DFT results

r2SCAN+U predicts that MnSiB2O6 (#148) (calculated at 300 K) has a third-order force as a percentage of the second-order force for classical thermal displacements of 11, a % of heat-carrying phonon scattering from 4ph processes of 5 and a coherence contribution to lattice thermal conductivity in percent of 2. r2SCAN gives Ga2CuCo2Ti (#38) a V/N of 12.4 Å³/atom. r2SCAN predicts that Al7Co8Y9 (#6) has a bulk modulus B0 of 74 GPa. r2SCAN+D3(BJ) gives a neutral W vacancy in WNbS4 (P-6m2) (24-atom cell, from the pure elements) a formation energy E_f of 6.41 eV.